At the DFT-PBE level, monoclinic ferric oxide (Fe2O3) [Cc, no. 9] shows a net moment per formula unit of 0.00 μB.
According to DFT-r2SCAN, triclinic Mn4Fe3Ga2 [P-1, no. 2] has a net moment per formula unit of 0.00 μB.